Simulation summary

Formula & Symmetry & Functional & Electrons per atom (filled shells, Sc 3d) & Band centre from the Fermi level (filled shells, Sc 3d) [eV] & Electrons per atom (filled shells, Ru 4d) & Band centre from the Fermi level (filled shells, Ru 4d) [eV] & Electrons per atom (filled shells, In 5s) & Band centre from the Fermi level (filled shells, In 5s) [eV] \\
\hline
Sc2Ru5InSi2 & P4/mbm & r2SCAN meta-GGA & 1.7 & -1.96 & 7.6 & -2.16 & 1.0 & -6.25 \\